Calculated properties

HfMnGe [I4/mmm]; r²SCAN; λ at the reflectance dip 500 nm; R_min at the reflectivity dip 40 %
1T-tantalum carbosulfide; r²SCAN+rVV10; λ at the reflectance dip 620 nm; R_min at the reflectivity dip 22 %
BaAuAl2 [Cmcm]; r²SCAN; λ at the reflectance dip 390 nm; R_min at the reflectivity dip 41 %
CaSc3Au4 [R-3m]; r²SCAN; λ at the reflectance dip 510 nm; R_min at the reflectivity dip 30 %
ordered Cu₃In₀.₅Al₀.₅ [Pmm2]; r²SCAN; λ at the reflectance dip 460 nm; R_min at the reflectivity dip 31 %
SrLa₂Ga₆ [P6/mmm]; r²SCAN; λ at the reflectance dip 560 nm; R_min at the reflectivity dip 40 %
Ba₆Au₅ [Immm]; r²SCAN; λ at the reflectance dip 390 nm; R_min at the reflectivity dip 14 %
La₂Mg₆Ge₃ [P-62m]; r²SCAN; λ at the reflectance dip 480 nm; R_min at the reflectivity dip 51 %
Zr₂Pd₃ [Cmcm]; r²SCAN; λ at the reflectance dip 540 nm; R_min at the reflectivity dip 36 %
V2FeAl [I4/mmm]; r²SCAN; λ at the reflectance dip 580 nm; R_min at the reflectivity dip 51 %
VMnFeSi [F-43m]; r²SCAN; λ at the reflectance dip 480 nm; R_min at the reflectivity dip 61 %
MgHfFe4 [F-43m]; r²SCAN; λ at the reflectance dip 440 nm; R_min at the reflectivity dip 45 %
Hf₆CuTe₂ [P-62m]; r²SCAN; λ at the reflectance dip 410 nm; R_min at the reflectivity dip 44 %
PrRhC₂ [Amm2]; r²SCAN; λ at the reflectance dip 400 nm; R_min at the reflectivity dip 35 %
Y₆P₂TeSe₃ [C2/m]; r²SCAN; λ at the reflectance dip 540 nm; R_min at the reflectivity dip 11 %
Sr2Pd3InAs4 [P-4m2]; r²SCAN; λ at the reflectance dip 490 nm; R_min at the reflectivity dip 33 %
Nb₃Ru₅ [Cmmm]; r²SCAN; λ at the reflectance dip 670 nm; R_min at the reflectivity dip 59 %
Ba₄BiBr₃ [Cmmm]; r²SCAN+rVV10; λ at the reflectance dip 730 nm; R_min at the reflectivity dip 9 %
Sr₂PtZn₄Ga₃ [P-4m2]; r²SCAN; λ at the reflectance dip 650 nm; R_min at the reflectivity dip 61 %
Rh₂HfIn [I4/mmm]; r²SCAN; λ at the reflectance dip 480 nm; R_min at the reflectivity dip 43 %
PdZrTe3 [P21/m]; r²SCAN+rVV10; λ at the reflectance dip 680 nm; R_min at the reflectivity dip 37 %
MgZrSn [Pnma]; r²SCAN; λ at the reflectance dip 550 nm; R_min at the reflectivity dip 47 %
La4ZnTe3 [Cmmm]; r²SCAN+rVV10; λ at the reflectance dip 510 nm; R_min at the reflectivity dip 16 %
TmFe₂Si₂ [I4/mmm]; r²SCAN; λ at the reflectance dip 430 nm; R_min at the reflectivity dip 39 %